Computed values

Q: What does PBEsol give for Sn2Pt2S7Te [Cm, monoclinic] (+5.4% shear, axes [001] and [010])?
A: The E(ε) − E(0) is 4.365 meV per atom and the τ is 1.131 GPa.

Q: What does MACE-MPA-0 (machine-learned potential) give for MnPt9Au2 [P4/mmm, tetragonal] (+1.5% equibiaxial strain in (100), other strain components zero)?
A: The E(ε) − E(0) is 9.470 meV per atom and the average in-plane stress (tensile positive) is 6.139 GPa.